DFT results

| Formula | Space group | Method | Cell volume (12 atoms) [Å³] | Volume per atom [Å³] |
|---|---|---|---|---|
| monoclinic WHfTeS3 | Cm, no. 8 | r2SCAN+rVV10 | 267.4 | 22.29 |